Pb2TeBrCl in C2/m | HSE (remark: doubtful: it includes the strain energy of another functional's geometry) | E_mix (ref. Pb2TeBr2 and Pb2TeCl2, both R-3m) -0.038 meV/atom